Task: estimate the DFT-PBE result for silicon diphosphate (SiP$_2$O$_7$) in I$\bar{4}$.
Answer: unit cell volume 930.4 Å³ and number of atoms in the cell 40

Q: What does DFT-PBEsol give for atokite (SnPd$_3$)?
A: The unit cell volume (Z = 1) is 62.77 Å³.